DFT results

Crystal; Symmetry; System; Method; Remark; Result
K2Si3O7; Cmc21; -; HSE06; -; calculated band gap 6.25 eV
RuTa2P6O21; P21/c, monoclinic; -; r2SCAN; -; "electrons per atom (filled shells, O 2p) 4.7; band centre from the valence band top (filled shells, O 2p) -6.62 eV"
bixbyite In2O3; Ia-3; interstitial F, in the growth that favours it most; r2SCAN with HSE06 band edges; further charges may be stable; "formation energy with Fermi level at valence band top (charge +1) 2.90 eV; formation energy with Fermi level at valence band top (charge 0) 2.34 eV; formation energy with Fermi level at valence band top (charge -1) 3.46 eV"
CuLi; Pm-3m, cubic; -; r2SCAN, for the best-conducting or the mean polarisation; -; energy of the lowest plasmon for the best-conducting or the mean polarisation 7.57 eV
ZrNi5P2; Immm; -; r2SCAN; -; "elastic constant (C44) 52.1 GPa; elastic constant (C55) 97.5 GPa; elastic constant (C66) 79.0 GPa"
IrBa4SI2; P2/m, monoclinic; -; r2SCAN+rVV10; -; formation energy -1.52 eV per atom
Sn4Ru4Sr3; I-43m, cubic; -; r2SCAN; metallic, and in good metals electrons carry most of the heat; "bulk over shear modulus 2.30; longitudinal sound speed 4.47 km/s; transverse sound speed 2.35 km/s; mean sound speed 2.62 km/s; Debye temperature 270 K; minimum lattice thermal conductivity 0.61 W/(m K)"
beta-yttrium disilicate; -; O vacancy, crystallographic site 2c, frac. coords. [0, 0, 0.5]; r2SCAN with HSE06 band edges; further charges may be stable; "transition level above valence band (+2/0) 4.11 eV; transition level below conduction band (+2/0) 2.49 eV"
WAg2Te4; I-42m, tetragonal; H interstitial; r2SCAN+rVV10, against HSE06's band edges; -; "defect's donor level, below the conduction-band bottom 0.73 eV; defect's acceptor level, above the valence-band top 0.43 eV; defect's deepest level, from the nearer band edge 0.43 eV; formation energy of interstitial H⁺ at the valence-band top 1.43 eV"
InZn4Ag; F-43m, cubic; -; r2SCAN; -; volume 16.4 Å³ per atom
ordered Cd0.5Zn0.5S; P-4m2, tetragonal; S-on-Cd antisite; r2SCAN with HSE06 band edges; further charges may be stable; "zero phonon line (electron capture at charge +1) 1.86 eV; relaxation energy (electron capture at charge +1) 0.37 eV; mean phonon energy (electron capture at charge +1) 22 meV; lower bound on the Huang Rhys factor (electron capture at charge +1) 16.6; classical barrier to nonradiative capture (electron capture at charge +1) 1.49 eV; emission peak if radiative (electron capture at charge +1) 1.49 eV"
ScMg4Au5; P4/mmm; -; r2SCAN; -; "interband ε2 (0.5 eV) 113; interband ε2 (0.75 eV) 52; interband ε2 (1 eV) 27; interband ε2 (1.25 eV) 20; interband ε2 (1.5 eV) 22; interband ε2 (2 eV) 13"
beta-TeO2; Pbca; Al on Te's site; r2SCAN+rVV10 with HSE06 band edges; further charges may be stable; "transition level above valence band (0/-1) 0.89 eV; transition level below conduction band (0/-1) 2.40 eV"
Li2Ga; Cmcm; +1% uniaxial strain along [010]; r2SCAN; -; "density of states within about 0.2 eV of the Fermi level 0.216 states/eV per atom; energy relative to the unstrained cell 0.293 meV/atom; uniaxial stress, positive in tension 0.498 GPa"
PdCuTe4; P2/m, monoclinic; -; r2SCAN; -; "elastic constant (C44) 25.5 GPa; elastic constant (C55) 27.4 GPa; elastic constant (C66) 32.8 GPa; elastic constant (C15) 13.5 GPa; elastic constant (C25) 12.7 GPa; elastic constant (C35) -0.2 GPa"
Sn2Zn3PtNi; P63/mmc, hexagonal; dilute-limit Sc incorporation; r2SCAN; it replaces Sn; "heat of solution at saturation 0.67 eV; change of volume -0.5 Å³ per solute atom"
SrZnVP2O8; P-1, triclinic; -; r2SCAN+U; -; "elastic constant (C11) 188 GPa; elastic constant (C12) 62.6 GPa; elastic constant (C13) 60.7 GPa; elastic constant (C22) 117 GPa; elastic constant (C23) 65.5 GPa; elastic constant (C33) 148 GPa"
β-Al0.75In0.25GaO3/β-(Al0.375Ga0.625)2O3 heterojunction, coherently strained to (−201)-oriented β-Ga2O3; -; -; a dielectric-dependent hybrid+SOC; -; "electron barrier from the first layer into the second 0.045 eV; calculated first layer's gap 5.527 eV; calculated second layer's gap 5.731 eV"
GaTi4SbN2; P-6m2, hexagonal; -; r2SCAN; -; "interband ε2 (3 eV) 11; interband ε2 (5 eV) 11"
C7H4Br2O; P21/m, monoclinic; -; RS-DDH; -; calculated smallest direct gap 3.953 eV
CeTl2F6; Immm, orthorhombic; -; r2SCAN; -; "nearest neighbours (Ce–F) 2.20 Å; nearest neighbours (Tl–F) 2.78 Å"
Sn3Ga5Ba2; P-4m2, tetragonal; -; r2SCAN; -; "elastic constant (C11) 56.2 GPa; elastic constant (C12) 56.5 GPa; elastic constant (C13) 26.7 GPa; elastic constant (C33) 78.2 GPa; elastic constant (C44) 29.4 GPa; elastic constant (C66) 20.3 GPa"
MoSrBa2O6 (1 1 -1); C2/m, monoclinic; outermost layer O, subsurface 2 Ba, from the bulk band edges; r2SCAN; -; surface ionization energy 4.29 eV
PtPdS2; Pmna, orthorhombic; 600 K; r2SCAN; -; "frequency below which heat is carried (50%) 58 cm-1; frequency below which heat is carried (90%) 118 cm-1"